compound & space group & system & expt. & functional & remark & result \\
\hline
tetragonal MgRh3Zn2 & P4/mmm, no. 123 & - & - & r2SCAN meta-GGA & - & formation energy -0.45 eV per atom \\
D03-ordered Fe3Al & - & Ga_Al, 1 out of 8 & - & r2SCAN meta-GGA & - & mean density of states in a window of roughly ±0.4 eV centred on E_F 0.757 states/eV per atom; spin polarisation in the vicinity of the Fermi level -54.30 %; net spin magnetization integrated over the cell 59.22 Bohr magnetons; largest local magnetic moment (spin contribution) 2.645 Bohr magnetons \\
hexagonal CaRh2Ga3 & P6/mmm, no. 191 & - & - & r2SCAN meta-GGA & - & average Bader charge of Ca 1.41 e; average Bader charge of Rh -0.94 e; average Bader charge of Ga 0.15 e \\
BaPd3Ag9 & C2/m & - & - & r2SCAN meta-GGA & - & electric field gradient (EFG) V_zz at barium nuclei -1.90 ×10²¹ V/m²; asymmetry parameter of the electric field gradient at Ba 0.75; Ba NQCC (absolute value) 10.8 MHz; highest NQR transition frequency for Ba 5.90 MHz \\
trigonal TiBr2 & P-3m1, no. 164 & - & - & B3LYP & it relaxed far from the starting structure & computed direct band gap 3.16 eV \\
hexagonal BaPt & P6_3/mmc, no. 194 & hole transport & - & HSE06 + SOC & - & (S²σ/τ)_max at T = 300 K 6.0 ×10¹⁰ W/(m K² s); (S²σ/τ)_max at T = 600 K 14 ×10¹⁰ W/(m K² s); (S²σ/τ)_max at T = 900 K 16 ×10¹⁰ W/(m K² s) \\
tetragonal Cr2ReO6 & P4_2/mnm, no. 136 & at a temperature of 300 K & - & r2SCAN+U & - & size of cubic forces relative to harmonic forces in per cent for classical thermal motion 13; percentage of the inverse lifetime of heat-carrying phonons due to four-phonon collisions 2; off-diagonal contribution to lattice thermal conductivity in percent 1 \\
C14H12CuN8S2 & C2/c & - & - & HSE06 hybrid DFT & - & largest unsigned sphere-projected magnetic moment among copper sites 0.76 Bohr magnetons \\
4H-SiC & - & P_C-Ge_Si & - & r2SCAN meta-GGA & - & lowest energy found at a separation of 3.61 Å relative to the nearest-neighbor pair (charge state +1) -0.05 eV \\
Sr2CaO3 & P-3m1 & - & - & r2SCAN meta-GGA & without LO-TO splitting & maximum zone-center phonon frequency (no LO-TO splitting) 478 1/cm \\
Pm-3m LaPb3(100) on I4/m Nb4N5(001) & - & - & - & r2SCAN+rVV10 & - & work of separation (WoS) 1.97 J m⁻²; shortest film–substrate distance 2.53 Å; contact potential difference Φ(film) − Φ(substrate) 0.21 eV \\
monoclinic Ga4N2PAs & Cm, no. 8 & neutral N_P, vs. pure elements, 32 atoms/cell & - & r2SCAN+SOC & doubtful: it includes the strain energy of another functional's geometry & defect formation enthalpy ΔH_f -0.04 eV \\
cubic Mg2CrH6 & Fm-3m, no. 225 & - & - & r2SCAN meta-GGA & - & per-atom electron population of the occupied Cr(3d) states 5.5; Cr 3d-band center vs. E_F (occupied states) -2.86 eV; per-atom electron population of the occupied H(1s) states 1.4; H 1s-band center vs. E_F (occupied states) -5.09 eV \\
NiCo5S8 & F-43m & (110) surface, ending in half a plane of S over half a plane of Co, half a plane of S and NiCo3S4 & - & r2SCAN meta-GGA & - & magnetic moment within the atomic spheres of the uppermost Ni atoms 0.40 Bohr magnetons; magnetic moment within the atomic spheres of the uppermost Co atoms 0.17 Bohr magnetons \\
orthorhombic Ga8Ge & Fmmm, no. 69 & - & - & r2SCAN meta-GGA & - & shortest Ga–Ge bond length 2.64 Å; shortest Ga–Ga distance 2.67 Å \\
RaH2Cl4 & Fddd & - & - & r2SCAN+rVV10 & - & cell volume per atom 26.4 Å³ per atom \\
rhombohedral La5Ti4RuO18 & R3, no. 146 & - & - & r2SCANh & - & maximum local magnetic moment 1.53 Bohr magnetons; spontaneous magnetization 0.00 T \\
K3Ag3As2 & R-3m & at 300 K & - & r2SCAN+rVV10 & - & κ_L 0.95 W/(m·K); phonon thermal conductivity of the isotopically pure crystal 0.95 W/(m·K); lattice thermal conductivity at a grain size of 100 nm 0.81 W/(m·K); lattice thermal diffusivity (D_lat) 0.63 mm²/s; isochoric heat capacity per unit volume 1.50 MJ/(m³ K); specific-heat-weighted anharmonic phonon linewidth in percent of frequency 3.4 \\
orthorhombic SrCa7Mg5 & Imm2, no. 44 & - & - & r2SCAN meta-GGA & - & unscreened plasma frequency 3.01 eV; Fermi-surface rms average of v_F 3.77 ×10⁵ m/s; interconnect figure of merit ρλ 22.4 ×10⁻¹⁶ Ω m²; minimum plasma frequency 2.64 eV; largest principal value of ω_p 3.60 eV; ρ × λ (best axis) 17.3 ×10⁻¹⁶ Ω m² \\
trigonal BaRuSbO6 & P312, no. 149 & at a temperature of 300 K & - & r2SCAN meta-GGA & - & size of cubic forces relative to harmonic forces in per cent for classical thermal motion 14; percentage of the inverse lifetime of heat-carrying phonons due to four-phonon collisions 7; off-diagonal contribution to lattice thermal conductivity in percent 2 \\
rhombohedral ZrSnO3 & R-3, no. 148 & hole transport & - & HSE06 + SOC & - & S (600 K, doping 1e+18 cm⁻³) 509 μV K⁻¹; S (600 K, doping 1e+19 cm⁻³) 313 μV K⁻¹; S (600 K, doping 1e+20 cm⁻³) 136 μV K⁻¹ \\
orthorhombic Sc5WRu6 & Cmmm, no. 65 & - & - & r2SCAN meta-GGA & - & shear modulus of elasticity 85.5 GPa; tensile modulus 221 GPa; Poisson ratio 0.29; D_calc 8.79 g/cm3; bulk modulus under hydrostatic loading 175 GPa; universal anisotropy index A^U 0.27 \\
tetragonal Co2PdAl3 & P4/mmm, no. 123 & - & - & mBEEF & - & cell volume per atom 12.1 Å³ per atom \\
amorphous Ge-doped SiO2 (8 cation % Ge) & - & - & - & r2SCAN+rVV10 & a learned potential made the glass; the cells have voids & electronic dielectric constant 2.18; ε_static 3.95 \\
ZnSiCl6 & R-3 & - & - & DD-r2SCANH & - & computed bandgap 4.62 eV \\
powellite (CaMoO4) & - & - & static permittivity 10.79 & HSE06 hybrid DFT & - & static dielectric constant 11.1 \\
tetragonal La5Sc2Mg & I4mm, no. 107 & - & - & r2SCAN meta-GGA & - & bulk modulus K 32 GPa \\
ScZrAsP & P4/mmm & - & - & r2SCAN meta-GGA & - & per-atom electron population of the occupied Sc(3d) states 1.9; Sc 3d-band center vs. E_F (occupied states) -3.19 eV; per-atom electron population of the occupied Zr(4d) states 3.0; per-atom electron population of the occupied As(4s) states 1.5; As 4s-band center vs. E_F (occupied states) -11.62 eV; per-atom electron population of the occupied As(4p) states 4.0 \\
tetragonal Y2RhAuC & P4/mmm, no. 123 & - & - & r2SCAN meta-GGA & - & DOS at E_F 0.27 per eV per atom \\
RbAmTe2 & P63/mmc & - & - & r2SCAN+rVV10 & - & DOS at the Fermi level (SOC included) 0.78 per eV per atom \\
W3Mo6MnCr2 & Imm2 & - & - & r2SCAN meta-GGA & - & mean Mn–neighbor distance (8 nearest neighbors) 2.672 Å \\
MgO(001) with a Ba(110) overlayer & - & - & - & r2SCAN+rVV10 & this method failed a lab check: a work of adhesion's change between two substrates & interfacial cleavage energy 0.34 J m⁻²; adhesion energy W_ad (capped at twice the metal's surface energy) 0.34 J m⁻²; contact angle (CA) 99 deg \\